Computed values

S3 Sr1 Te1 (Pna2_1, #33) by DFT-HSE06 -> electronic permittivity 6.17, refractive index 2.48, birefringence 0.031, reflectance below the gap 0.181, electronic polarisability 20.2 Å³ per formula unit